Q: What does r²SCAN+U give for SrCoAs2O7 in P21/c?
A: The constant-volume heat capacity at 50 K is 40 J/(mol K), the constant-volume heat capacity at 100 K is 97 J/(mol K), the constant-volume heat capacity at 200 K is 165 J/(mol K), the constant-volume heat capacity at 298 K is 204 J/(mol K), the constant-volume heat capacity at 600 K is 250 J/(mol K) and the constant-volume heat capacity at 1000 K is 264 J/(mol K).

Q: What does r2SCAN give for cubic LiRhO2?
A: The constant-volume heat capacity at 50 K is 7.2 J/(mol K), the constant-volume heat capacity at 100 K is 26.0 J/(mol K), the constant-volume heat capacity at 200 K is 60.0 J/(mol K), the constant-volume heat capacity at 298 K is 77.2 J/(mol K), the constant-volume heat capacity at 600 K is 93.2 J/(mol K) and the constant-volume heat capacity at 1000 K is 97.2 J/(mol K).

Task: estimate the r2SCAN result for Gd2Si2O7 in P21/c.
Answer: constant-volume heat capacity at 50 K 30 J/(mol K), constant-volume heat capacity at 100 K 77 J/(mol K), constant-volume heat capacity at 200 K 146 J/(mol K), constant-volume heat capacity at 298 K 188 J/(mol K), constant-volume heat capacity at 600 K 243 J/(mol K) and constant-volume heat capacity at 1000 K 262 J/(mol K)

Task: estimate the r2SCAN result for PdSi4P4 in P1, no. 1.
Answer: constant-volume heat capacity at 50 K 27.0 J/(mol K), constant-volume heat capacity at 100 K 79.2 J/(mol K), constant-volume heat capacity at 200 K 152.1 J/(mol K), constant-volume heat capacity at 298 K 185.4 J/(mol K), constant-volume heat capacity at 600 K 213.3 J/(mol K) and constant-volume heat capacity at 1000 K 220.5 J/(mol K)

Q: What does r2SCAN give for Er(OH)3 in P63/m?
A: The constant-volume heat capacity at 50 K is 14.0 J/(mol K), the constant-volume heat capacity at 100 K is 39.2 J/(mol K), the constant-volume heat capacity at 200 K is 82.6 J/(mol K), the constant-volume heat capacity at 298 K is 107.8 J/(mol K), the constant-volume heat capacity at 600 K is 135.8 J/(mol K) and the constant-volume heat capacity at 1000 K is 147.7 J/(mol K).

Task: estimate the r2SCAN result for CaFe2O4-type SrIn2O4.
Answer: constant-volume heat capacity at 50 K 23.1 J/(mol K), constant-volume heat capacity at 100 K 64.4 J/(mol K), constant-volume heat capacity at 200 K 119.0 J/(mol K), constant-volume heat capacity at 298 K 144.2 J/(mol K), constant-volume heat capacity at 600 K 165.9 J/(mol K) and constant-volume heat capacity at 1000 K 171.5 J/(mol K)

Q: What does r2SCAN give for SrAl2Si2O8 in P-3c1, no. 165?
A: The constant-volume heat capacity at 50 K is 30 J/(mol K), the constant-volume heat capacity at 100 K is 82 J/(mol K), the constant-volume heat capacity at 200 K is 157 J/(mol K), the constant-volume heat capacity at 298 K is 208 J/(mol K), the constant-volume heat capacity at 600 K is 281 J/(mol K) and the constant-volume heat capacity at 1000 K is 307 J/(mol K).

Q: What does r2SCAN give for calcite CaCO3 in R-3c, no. 167?
A: The constant-volume heat capacity at 50 K is 15.5 J/(mol K), the constant-volume heat capacity at 100 K is 39.5 J/(mol K), the constant-volume heat capacity at 200 K is 65.0 J/(mol K), the constant-volume heat capacity at 298 K is 79.5 J/(mol K), the constant-volume heat capacity at 600 K is 103.5 J/(mol K) and the constant-volume heat capacity at 1000 K is 115.0 J/(mol K).
As measured, it has a heat capacity of 83 J/(mol K) (single crystal, at 273 or 293 K).

Q: What does r2SCAN give for ordered TiGe0.25Si1.75 in P-1, no. 2?
A: The constant-volume heat capacity at 50 K is 5.1 J/(mol K), the constant-volume heat capacity at 100 K is 25.5 J/(mol K), the constant-volume heat capacity at 200 K is 53.7 J/(mol K), the constant-volume heat capacity at 298 K is 63.9 J/(mol K), the constant-volume heat capacity at 600 K is 72.0 J/(mol K) and the constant-volume heat capacity at 1000 K is 73.8 J/(mol K).

Task: estimate the r²SCAN+rVV10 result for C3H9AlCl3P in P2_1/m, no. 11.
Answer: constant-volume heat capacity at 50 K 66 J/(mol K), constant-volume heat capacity at 100 K 119 J/(mol K), constant-volume heat capacity at 200 K 172 J/(mol K), constant-volume heat capacity at 298 K 207 J/(mol K), constant-volume heat capacity at 600 K 282 J/(mol K) and constant-volume heat capacity at 1000 K 335 J/(mol K)

Task: estimate the r²SCAN+U result for Mg2MnSnO6 in R3, no. 146.
Answer: constant-volume heat capacity at 50 K 11 J/(mol K), constant-volume heat capacity at 100 K 50 J/(mol K), constant-volume heat capacity at 200 K 134 J/(mol K), constant-volume heat capacity at 298 K 181 J/(mol K), constant-volume heat capacity at 600 K 229 J/(mol K) and constant-volume heat capacity at 1000 K 242 J/(mol K)

Task: estimate the r2SCAN result for Li8PuO6 in R-3.
Answer: constant-volume heat capacity at 50 K 24 J/(mol K), constant-volume heat capacity at 100 K 86 J/(mol K), constant-volume heat capacity at 200 K 210 J/(mol K), constant-volume heat capacity at 298 K 279 J/(mol K), constant-volume heat capacity at 600 K 345 J/(mol K) and constant-volume heat capacity at 1000 K 363 J/(mol K)